Calculated properties

Al7BN8 in Cm, La on Al's site, site 4b at 0.34 0.24 0.17, in the growth that favours it most; r²SCAN with HSE06 band edges (remark: further charges may be stable); formation energy with Fermi level at valence band top (charge +1): 2.08 eV; formation energy with Fermi level at valence band top (charge 0): 3.35 eV; formation energy with Fermi level at valence band top (charge -1): 7.92 eV; formation energy with Fermi level at valence band top (charge -2): 12.92 eV; formation energy with Fermi level at valence band top (charge -3): 18.37 eV
cubic F6KMoRb2 in No. 225; r²SCAN+U; electron density of states mass: 0.33 m_e; effective density of conduction states at 300 K: 4.8e+18 per cm³; distance to the next conduction band of its spin: 1.47 eV; distance to the conduction bottom of the other spin: 0.17 eV; hole mass: 22 m_e; hole density of states mass: 25 m_e